With DFT-r2SCAN, we obtain for C2S2ScY3 in P3m1, no. 156 an electron effective mass of 0.30 m0.

Calculations on Rb2PbBi2 in C2/m with r²SCAN+rVV10 yield a Vzz at the Pb nucleus of -12.3 ×10²¹ V/m² and an asymmetry parameter of the electric field gradient at Pb of 0.75.

With r²SCAN shifted to the HSE06 gap, we obtain for Am3O6Sc in R-3, no. 148 a calculated optical absorption onset relative to Eg of 0.03 eV, a direct optical absorption onset E_onset at 10 μm⁻¹ of 2.63 eV, a direct absorption coefficient at 589 nm of 0.00 per μm and a maximum theoretical PV efficiency for a 0.5-micrometer-thick absorber (direct absorption only) of 10.0 %.

With DFT-r2SCAN, we obtain for LiPr4CuO8 in Cmmm (remark: 4f levels left out) an energy above the ground-state hull of 0.0 meV per atom and a mass density of 7.15 g/cm^3.

Calculations on Hf5N8Sc3 in R-3m, no. 166 with DFT-r2SCAN yield an rms vibrational amplitude of scandium along a single axis at T = 298 K of 0.056 Å, an rms vibrational amplitude of hafnium along a single axis at T = 298 K of 0.051 Å and an rms vibrational amplitude of nitrogen along a single axis at T = 298 K of 0.060 Å.

With DFT-r2SCAN, we obtain for AsCoCu in P4/nmm, no. 129 a cell volume per atom of 13.1 A^3/atom.

Calculations on the (110) surface of TiV2Ir in Ama2 (7.8 Å film) with DFT-PBEsol yield a density of electronic states g(E) within roughly 0.2 eV on either side of the Fermi level of 1.331 states/eV per atom.

Calculations on Mo(110) on Pt2Si(101) (ThH2 structure) with r²SCAN+rVV10 yield an interfacial separation of 2.17 Å.

With DFT-HSE06, we obtain for BrCl2MgRb in P4/mmm, no. 123 a calculated bandgap of 5.10 eV.

With DFT (LDA), we obtain for a (100)-oriented surface of AgHfNb in P4/nmm, no. 129 (8.5 Å thin film) (remark: doubtful: it includes the strain energy of another functional's geometry) a γ_surf of 2.23 J m⁻².

With r²SCAN+rVV10 with HSE06 band edges, we obtain for F-43m ScPdSb(110) on P-4m2 AlGaAs2(112) [zincblende (110)] a valence band step from AlGaAs2 to ScPdSb of 1.02 eV and a conduction band step from AlGaAs2 to ScPdSb of -0.327 eV.

Calculations on CsLiPr2S4 in Cmcm with r²SCAN+rVV10 yield a cell volume per atom of 27.1 A^3/atom.

Calculations on CaGePRu2 in I4mm, no. 107 with DFT-r2SCAN yield a bulk elastic modulus of 120 GPa.

With DFT-r2SCAN, we obtain for pyrochlore Ca2O7Sb2 an energy above the ground-state hull of 27 meV per atom, a cohesive energy of the solid of 4.98 eV/atom, a mass density of 5.23 g/cm^3 and a DFT+SOC formation energy of -2.325 eV/atom.

With the study of a defect (r²SCAN+rVV10, against HSE06's band edges), we obtain for carbon in an interstitial position in BiCsHgSe3 in Cmcm, no. 63 an E_f(defect) at EF = (EV + EC)/2 for the most favorable chemical potentials of 3.58 eV and an interstitial formation energy at mid-gap (elemental reference) of 3.58 eV.

With DFT-r2SCAN, we obtain for GeMoTi in Pmmn, no. 59 an average imaginary part of the interband relative permittivity (800–2500 nm) of 41.